MgPd6Sn (P4/mmm) by r²SCAN+rVV10 -> cell volume V (8 atoms) 123.4 Å³
Pt2PbGa2 (P63/mmc) by PET-MAD-S 1.6 (machine-learned potential) -> cell volume V (Z = 2) 195.1 Å³
La2TiPt4Si3 (P-4m2) by r2SCAN -> cell volume V 187.0 Å³, number of formula units Z 1
ThTe (thorium monotelluride) (Pnma) by PBE -> cell volume V (Z = 4) 251.2 Å³
Ta5Pt (C2/m) by r2SCAN -> cell volume V 209.4 Å³, number of atoms in the cell 12, volume per atom 17.45 Å³
Pt6AgZn (P4/mmm) by PET-OMAD-S (machine-learned potential) -> cell volume V 119.1 Å³, number of formula units Z 1
CoNi2Si6 (P-3m1) by PET-OMat-S (machine-learned potential) -> cell volume V (Z = 1) 117.5 Å³
CaH2S2 (P-3m1) by r²SCAN+D3(BJ) -> cell volume V (Z = 1) 94.59 Å³
Nb4W (R-3m) by PBEsol -> cell volume V (hexagonal axes) 256.0 Å³, number of atoms in the cell 15, volume per atom 17.06 Å³
Pb5SSe4 (I4/mmm) by PBE -> cell volume V 596.6 Å³, number of formula units Z 2
Co2MoVSb4 (P-6m2) by PET-OMat-S (machine-learned potential) -> cell volume V 147.8 Å³, number of atoms in the cell 8
ZrTi2NiSi4 (Pmm2) by PBEsol -> cell volume V 116.3 Å³, number of atoms in the cell 8, volume per atom 14.54 Å³
LiAs4O6Cl (R-3m) by r²SCAN+rVV10 -> cell volume V (hexagonal axes) 624.2 Å³, number of atoms in the cell 36, volume per atom 17.34 Å³
α-quartz germanium oxide by LDA -> cell volume V 116.5 Å³, number of atoms in the cell 9
Eu3Sm2Sn2Ge8 (P-3m1) by PBE+U -> cell volume V 388.6 Å³, number of atoms in the cell 15
LiRuBi2O6 (R3) by rVV10 (remark: not the ground state) -> cell volume V (hexagonal axes, 30 atoms) 388.6 Å³
KScSeTe (R3m) by r2SCAN -> cell volume V (hexagonal axes) 351.4 Å³, number of formula units Z 3
PdB (I4/mmm) by HSE06 -> cell volume V 106.3 Å³, number of formula units Z 4
Cs2NaTlAs2 (Ibam) by r²SCAN+rVV10 -> cell volume V (24 atoms) 804.5 Å³
Mo6Co5Si2 (C2/m) by r2SCAN -> cell volume V 328.6 Å³, number of atoms in the cell 26, volume per atom 12.64 Å³
LaSc2In3 (P4/mmm) by HSE06 -> cell volume V 150.4 Å³, number of atoms in the cell 6
LiPbSi (P63/mmc) by LDA -> cell volume V 122.7 Å³, number of formula units Z 2
FeNi4Pt7 (P-1) by r2SCAN -> cell volume V 164.5 Å³, number of atoms in the cell 12
PbPtO3 (Cmcm) by HSE06 -> cell volume V 261.7 Å³, number of formula units Z 4, volume per atom 13.09 Å³